Computed values

- SrCr2O5 in P2_1/m, monoclinic: HISS unit cell volume 205.7 Å³, number of formula units Z 2, volume per atom 12.86 Å³
- Hf5ScMn2Ru4 in I4/mmm, tetragonal: MACE-MPA-0 (machine-learned potential) cell volume V (Z = 2) 397.8 Å³
- Tl4SnTeBr4 in R3m, rhombohedral: r²SCAN+rVV10 unit cell volume (hexagonal axes) 1058 Å³, number of atoms in the cell 30, volume per atom 35.28 Å³
- W3ZrTi2N6 in P4/mmm, tetragonal: DFT-PBEsol unit cell volume 120.4 Å³, number of formula units Z 1
- BaCa2CuSi2O8 in P-3m1, trigonal: DFT-PBEsol unit-cell volume (Z = 1) 172.2 Å³, volume per atom 12.30 Å³
- Zr2Nb5 in R-3m, rhombohedral: DFT-PBEsol cell volume V (hexagonal axes, 21 atoms) 390.8 Å³
- B2 IrAl in Pm-3m: DFT-r2SCAN unit-cell volume (2 atoms) 26.90 Å³
- GaAlS3 in Cm, monoclinic: MACE-MPA-0 (machine-learned potential) volume of the unit cell 393.0 Å³, number of formula units Z 4, volume per atom 19.65 Å³
- NpNi2Sn2 in I4/mmm: DFT-r2SCAN unit-cell volume 200.8 Å³, number of atoms in the cell 10, volume per atom 20.08 Å³
- Zr2Re6Pt in Immm: DFT-r2SCAN cell volume (Z = 2) 292.1 Å³
- ordered Cd0.5Zn0.5Se in P-4m2, tetragonal: DFT (LDA) volume of the unit cell 96.58 Å³, number of atoms in the cell 4
- HfTiSe4 in P2_1/m, monoclinic: MACE-MPA-0 (machine-learned potential) unit cell volume 267.0 Å³, number of formula units Z 2
- BaCrO4 (barium chromate(VI)) in I4_1/a, tetragonal: OFR2 cell volume V (Z = 4) 368.2 Å³
- Cu3SiTe in P2/c, monoclinic: DFT-r2SCAN cell volume (Z = 8) 696.8 Å³
- Lu2TiO5 in Pnma, orthorhombic: DFT-r2SCAN unit cell volume (32 atoms) 409.0 Å³
- CoIn4Cu5 in P3m1, trigonal: SOGGA cell volume 162.0 Å³, number of formula units Z 1
- Sr2TiTaO6 in P4/mmm, tetragonal: DFT-PBEsol volume of the unit cell 125.0 Å³, number of atoms in the cell 10
- TiPt3Zn2 in P4/mmm, tetragonal: PET-MAD-S 1.6 (machine-learned potential) conventional cell volume (6 atoms) 87.76 Å³
- AgAlS2 (silver thioaluminate) in P3m1, trigonal: PET-OMat-S (machine-learned potential) unit cell volume (4 atoms) 74.83 Å³, volume per atom 18.71 Å³
- Sr2Pb2CuFeO6 in Pnc2, orthorhombic: r²SCAN+U unit cell volume (Z = 2) 373.4 Å³
- RbNpTaO6 in Imma: DFT-r2SCAN cell volume 613.8 Å³, number of atoms in the cell 36
- CSe2 (carbon diselenide) in Pa-3, cubic: rVV10 conventional cell volume 348.5 Å³, number of atoms in the cell 12
- brown phase BaNd2CuO5: DFT-r2SCAN conventional cell volume 263.0 Å³, number of formula units Z 2
- Hg2BiBr in R-3m, rhombohedral: DFT-PBE cell volume (hexagonal axes) 375.9 Å³, number of atoms in the cell 12, volume per atom 31.33 Å³